We ran r2SCAN+U on O₄SiV₂ (Fd-3m) and found that its mean free path at which the normalized cumulative κph reaches 0.5 at 300 K in r²SCAN+U BTE calculations is 89.6 nm, its Γ_4ph/Γ_total of heat-carrying phonons at 300 K (r2SCAN+U, BTE) is 3.7 % and its enhancement of lattice thermal conductivity by isotopic purification at 300 K (r2SCAN+U) is 0.3 %.